Computed values

We ran r2SCAN on FeAu2Cu (P4/mmm) and found that its conventional cell volume (Z = 1) is 59.30 Å³. When monoclinic BeCaS4 (P2_1/c) is calculated with PBE, the unit-cell volume (Z = 2) is 224.8 Å³. We ran rev-vdW-DF2 on cubic V4NbZr (F-43m) and found that its volume of the unit cell (Z = 4) is 373.5 Å³. We ran r²SCAN+rVV10 on tetragonal TiTe4 (P4/mcc) and found that its unit cell volume is 292.6 Å³ and its number of formula units Z is 2.